Simulation summary

| crystal | symmetry | case | functional | result | expt. |
|---|---|---|---|---|---|
| Mg2Cd4S3Se3 | P3m1 | at 1.5 GPa | r2SCAN | lowest optical-branch frequency at the BZ center (negative for an imaginary mode) 23.23 cm⁻¹; average high-frequency dielectric constant 5.166; directionally averaged long-wavelength refractive index 2.273 | - |
| m-GaTe | - | - | MS2 | E_f -0.34 eV per atom | formation enthalpy = -78 kJ/mol (298 K, calorimetry) |
| Ag2OF | Pnna | - | r2SCAN | E_f -0.66 eV per atom | - |
| cubic HfIr7 | Fm-3m | - | r2SCAN | modulus of rigidity (G) 209 GPa; E-modulus 519 GPa; Poisson ratio (ν) 0.24; density 21.5 g/cm3; bulk modulus of elasticity 335 GPa; universal anisotropy index A^U 0.31 | - |
| Zn4GeSe5 | I4 | - | PET-OMAD-S (machine-learned potential) | lowest optical-branch frequency at the BZ center (negative for an imaginary mode) 60.65 cm⁻¹ | - |
| monoclinic CuAmCl6 | C2/m | - | r2SCAN+rVV10 | in-plane m_h* 1.8 mₑ; m_dh* 4.1 mₑ; effective DOS N_v (T = 300 K) 2e+20 per cm³; splitting between the top valence band and the next same-spin band 0.35 eV; magnitude of the VBM offset between spin channels 0.29 eV | - |
| AgCu4(AsO4)3 | C2/c | - | r2SCAN+U | total magnetic moment per atom 0.00 μ_B/atom | - |
| rhombohedral Al2ZnGeO6 | R3 | in the Sc2ZnGeO6 lattice | HISS+SOC | lowest optical-branch frequency at the BZ center (negative for an imaginary mode) 59.11 cm⁻¹ | - |